Calculated properties

Calculations on Hf3Rh2Zr (space group P4/mmm) with PBEsol+DMFT yield an electronic specific heat coefficient of 10.842 mJ/(mol K²).

With PBEsol+DMFT, we obtain for a (0001)-oriented Fe6Ge4Sc surface (space group R-3m) (t_film = 19.6 Å) (remark: not the ground state) an electronic specific heat coefficient of 311.5 mJ/(mol K²).